Simulation summary

In2GaAs3 (space group I-4m2), electrons
functional: HSE06 with spin–orbit coupling
highest power factor over relaxation time (with a coefficient of at least 100 microvolt per K, 900 K): 3.8 ×10¹⁰ W/(m K² s)

C4H10CaN2O10 (space group C2/c), conduction electrons
functional: HSE06 with spin–orbit coupling
remark: The electrons are so heavy that they may hop rather than move in bands, which the calculation assumes
highest power factor over relaxation time (300 K): 5.2 ×10¹⁰ W/(m K² s)

natrite (Na2CO3), hole carriers
functional: r2SCAN with spin–orbit coupling
highest power factor over relaxation time (300 K): 11 ×10¹⁰ W/(m K² s)
highest power factor over relaxation time (600 K): 23 ×10¹⁰ W/(m K² s)
highest power factor over relaxation time (900 K): 26 ×10¹⁰ W/(m K² s)

Ba3B2O6 (space group R-3c), conduction electrons
functional: HSE06 with spin–orbit coupling
highest power factor over relaxation time (with a coefficient of at least 100 microvolt per K, 300 K): 2.9 ×10¹⁰ W/(m K² s)

intermetallic Sr2Bi3 (space group Pnna), conduction electrons
functional: r2SCAN with spin–orbit coupling
remark: The undoped crystal's own electrons and holes change the coefficient by 10 μV/K or more up to 10²¹ per cm³ at 300 K, up to 10²¹ at 600 K and up to 10²¹ at 900 K, and the second set's often at heavier doping and lower temperature too. Those values hang on the overlap, and on giving electrons and holes the same relaxation time. r2SCAN can close a real gap. HSE06 gives these bands no gap
highest power factor over relaxation time (300 K): 0.75 ×10¹⁰ W/(m K² s)
highest power factor over relaxation time (600 K): 2.2 ×10¹⁰ W/(m K² s)
highest power factor over relaxation time (900 K): 3.9 ×10¹⁰ W/(m K² s)

lanthanum yttrium scandium oxide La3YSc4O12 (space group Pm), hole carriers
functional: r2SCAN with spin–orbit coupling
highest power factor over relaxation time (300 K): 15 ×10¹⁰ W/(m K² s)
highest power factor over relaxation time (600 K): 19 ×10¹⁰ W/(m K² s)

lanthanum indium oxide LaInO3 (space group Imma), hole carriers
functional: r2SCAN with spin–orbit coupling
highest power factor over relaxation time (300 K): 18 ×10¹⁰ W/(m K² s)
highest power factor over relaxation time (600 K): 48 ×10¹⁰ W/(m K² s)
highest power factor over relaxation time (900 K): 62 ×10¹⁰ W/(m K² s)

orthorhombic KCN (space group Pmmn), conduction electrons
functional: r2SCAN with spin–orbit coupling
highest power factor over relaxation time (300 K): 8.1 ×10¹⁰ W/(m K² s)
highest power factor over relaxation time (600 K): 25 ×10¹⁰ W/(m K² s)
highest power factor over relaxation time (900 K): 43 ×10¹⁰ W/(m K² s)

strontium copper zinc oxide Sr9Cu2Zn4O14 (space group C2/m), hole carriers
functional: r2SCAN with spin–orbit coupling
remark: The holes are so heavy that they may hop rather than move in bands, which the calculation assumes
highest power factor over relaxation time (300 K): 2.2 ×10¹⁰ W/(m K² s)
highest power factor over relaxation time (600 K): 2.6 ×10¹⁰ W/(m K² s)
highest power factor over relaxation time (900 K): 3.1 ×10¹⁰ W/(m K² s)

cesium terbium sulfide CsTbS2 (space group P63/mmc), hole carriers
functional: HSE06
highest power factor over relaxation time (300 K): 13 ×10¹⁰ W/(m K² s)
highest power factor over relaxation time (600 K): 27 ×10¹⁰ W/(m K² s)
highest power factor over relaxation time (900 K): 44 ×10¹⁰ W/(m K² s)

barium zirconium titanium oxide Ba3ZrTi2O9 (space group P-3m1), conduction electrons
functional: HSE06 with spin–orbit coupling
highest power factor over relaxation time (300 K): 23 ×10¹⁰ W/(m K² s)
highest power factor over relaxation time (600 K): 64 ×10¹⁰ W/(m K² s)
highest power factor over relaxation time (900 K): 97 ×10¹⁰ W/(m K² s)

intermetallic Li4Ba3Sn8 (space group C2/m), hole carriers
functional: r2SCAN with spin–orbit coupling
remark: The undoped crystal's own electrons and holes change the coefficient by 10 μV/K or more up to 10²⁰ per cm³ at 300 K, up to 10²¹ at 600 K and up to 10²¹ at 900 K, and the second set's often at heavier doping and lower temperature too. Those values, of which some even have their sign reversed, hang on the overlap, and on giving electrons and holes the same relaxation time. r2SCAN can close a real gap. HSE06 gives these bands no gap
highest power factor over relaxation time (300 K): 4.7 ×10¹⁰ W/(m K² s)
highest power factor over relaxation time (600 K): 7.1 ×10¹⁰ W/(m K² s)
highest power factor over relaxation time (900 K): 4.0 ×10¹⁰ W/(m K² s)

Cu2GeS3 (space group Imm2), hole carriers
functional: r2SCAN with spin–orbit coupling
remark: The undoped crystal's own electrons and holes change the coefficient by 10 μV/K or more up to 10²⁰ per cm³ at 300 K, up to 10²⁰ at 600 K and up to 10²¹ at 900 K, and the second set's often at heavier doping and lower temperature too. Those values, of which some even have their sign reversed, hang on the overlap, and on giving electrons and holes the same relaxation time. r2SCAN can close a real gap. HSE06 gives these bands a gap of 0.65 eV
highest power factor over relaxation time (300 K): 7.4 ×10¹⁰ W/(m K² s)
highest power factor over relaxation time (600 K): 14 ×10¹⁰ W/(m K² s)
highest power factor over relaxation time (900 K): 25 ×10¹⁰ W/(m K² s)

magnesium mercury selenide MgHg3Se4 (space group I-42m), hole carriers
functional: HSE06 with spin–orbit coupling
highest power factor over relaxation time (300 K): 6.7 ×10¹⁰ W/(m K² s)
highest power factor over relaxation time (600 K): 25 ×10¹⁰ W/(m K² s)
highest power factor over relaxation time (900 K): 48 ×10¹⁰ W/(m K² s)

CuYSrTe2S (space group Cmcm), hole carriers
functional: r2SCAN with spin–orbit coupling
remark: The undoped crystal's own electrons and holes change the coefficient by 10 μV/K or more up to 10¹⁸ per cm³ at 900 K, and the second set's often at heavier doping and lower temperature too. Those values hang on the gap, and on giving electrons and holes the same relaxation time. r2SCAN usually makes a gap too narrow. HSE06 gives these bands a gap of 1.04 eV
highest power factor over relaxation time (with a coefficient of at least 100 microvolt per K, 300 K): 6.5 ×10¹⁰ W/(m K² s)

lithium gold fluoride LiAuF4 (space group C2/c), conduction electrons
functional: HSE06 with spin–orbit coupling
highest power factor over relaxation time (300 K): 25 ×10¹⁰ W/(m K² s)
highest power factor over relaxation time (600 K): 33 ×10¹⁰ W/(m K² s)
highest power factor over relaxation time (900 K): 32 ×10¹⁰ W/(m K² s)